Q: What does HSE06 give for Se-site As in orthorhombic Ge$_4$Se$_9$ [No. 29] (site 4a at 0.15 0.3 0.09)?
A: The (+1/0) defect level above the top of the valence band is 0.87 eV, the (+1/0) defect level below the bottom of the conduction band is 1.48 eV, the (0/-1) defect level above the top of the valence band is 1.49 eV and the (0/-1) defect level below the bottom of the conduction band is 0.87 eV.

Task: estimate the HSE06 result for Ga-site Si in rhombohedral GaCdAsS [No. 160].
Answer: (+1/0) defect level above the top of the valence band 1.39 eV and (+1/0) defect level below the bottom of the conduction band 0.00 eV

Q: What does r²SCAN with HSE06 band edges give for the O self-interstitial in triclinic MgGe$_2$O$_5$ [No. 2]?
A: The (-1/-2) defect level above the top of the valence band is 3.31 eV and the (-1/-2) defect level below the bottom of the conduction band is 1.36 eV.

Task: estimate the r²SCAN with HSE06 band edges result for the O vacancy in double perovskite lanthanum zinc titanate (site 4e at 0.34 0.22 0.04).
Answer: (+2/+1) defect level above the top of the valence band 3.15 eV, (+2/+1) defect level below the bottom of the conduction band 1.54 eV, (+1/0) defect level above the top of the valence band 3.26 eV, (+1/0) defect level below the bottom of the conduction band 1.43 eV, (0/-1) defect level above the top of the valence band 4.03 eV and (0/-1) defect level below the bottom of the conduction band 0.66 eV

Q: What does r²SCAN+rVV10 with HSE06 band edges give for an As-on-Al antisite defect in monoclinic Al$_2$Sr$_3$As$_4$ [No. 15]?
A: The (+2/+1) defect level above the top of the valence band is 0.12 eV, the (+2/+1) defect level below the bottom of the conduction band is 1.66 eV, the (+1/0) defect level above the top of the valence band is 0.35 eV, the (+1/0) defect level below the bottom of the conduction band is 1.43 eV, the (0/-1) defect level above the top of the valence band is 1.29 eV and the (0/-1) defect level below the bottom of the conduction band is 0.49 eV.

Q: What does HSE06 give for the Ge vacancy in monoclinic CaGe$_2$O$_5$ (site 4e at 0 0.69 0.25) (remark: further charges may be stable)?
A: The (0/-2) defect level above the top of the valence band is 2.47 eV, the (0/-2) defect level below the bottom of the conduction band is 2.15 eV, the (-2/-4) defect level above the top of the valence band is 3.10 eV and the (-2/-4) defect level below the bottom of the conduction band is 1.53 eV.

Q: What does r²SCAN with HSE06 band edges give for the S self-interstitial in rhombohedral magnesium sulfide [No. 160]?
A: The (+2/+1) defect level above the top of the valence band is 0.47 eV, the (+2/+1) defect level below the bottom of the conduction band is 4.06 eV, the (+1/0) defect level above the top of the valence band is 0.88 eV, the (+1/0) defect level below the bottom of the conduction band is 3.66 eV, the (0/-2) defect level above the top of the valence band is 3.24 eV and the (0/-2) defect level below the bottom of the conduction band is 1.29 eV.

Q: What does r²SCAN with HSE06 band edges give for a Cd-on-Mg antisite defect in tetragonal ordered Mg$_{0.8}$Cd$_{0.2}$S [No. 119] (site 4e at 0 0 0.2)?
A: The (+1/0) defect level above the top of the valence band is 0.03 eV and the (+1/0) defect level below the bottom of the conduction band is 3.71 eV.

Task: estimate the r²SCAN with HSE06 band edges result for O-site N in orthorhombic calcium diselenite [No. 61] (site 8c at 0.24 0.13 0.77).
Answer: (+3/+2) defect level above the top of the valence band 0.40 eV, (+3/+2) defect level below the bottom of the conduction band 4.50 eV, (+2/+1) defect level above the top of the valence band 0.50 eV, (+2/+1) defect level below the bottom of the conduction band 4.40 eV, (+1/0) defect level above the top of the valence band 0.94 eV and (+1/0) defect level below the bottom of the conduction band 3.96 eV

Task: estimate the r²SCAN with HSE06 band edges result for Zn-site Al in spinel zinc gallate [No. 227] (remark: further charges may be stable).
Answer: (+1/0) defect level above the top of the valence band 4.37 eV and (+1/0) defect level below the bottom of the conduction band 0.03 eV

Q: What does r²SCAN+rVV10 with HSE06 band edges give for the Sr vacancy in hexagonal CuSrSb [No. 194]?
A: The (0/-1) defect level above the top of the valence band is 0.01 eV, the (0/-1) defect level below the bottom of the conduction band is 0.40 eV, the (-1/-2) defect level above the top of the valence band is 0.03 eV and the (-1/-2) defect level below the bottom of the conduction band is 0.37 eV.

Q: What does HSE06 give for a pair made of the Zr vacancy and Zr-site Ti in monoclinic zirconia [No. 14] (remark: some electrons of Ti_Zr–v_Zr(-5) may be the host's own; Ti_Zr–v_Zr(-5) may not be converged; Ti_Zr–v_Zr can rearrange into a lower defect)?
A: The (-4/-5) defect level above the top of the valence band is 4.77 eV and the (-4/-5) defect level below the bottom of the conduction band is 0.43 eV.